DFT results

crystal, space group, system, method, result
SbN9, R-3, under 2 GPa, GW (G₀W₀@HSE06), onset of strong absorption (10 per μm) 5.604 eV; reflectance at 589 nm 12.51 %; refractive index at 589 nm 2.094; extinction coefficient at 589 nm 0.000; refractive index at 193 nm 3.588; extinction coefficient at 193 nm 1.407
Pd2ZrSn, P6_3/mmc, -, r2SCAN, unscreened plasma energy of free electrons 3.80 eV; least unscreened plasma energy over polarisations 2.54 eV; lowest plasmon 13.24 eV; sunlight absorbed by an opaque piece 50 %; daylight through a 10 nm film 24 %; width of hyperbolic range 0.00 eV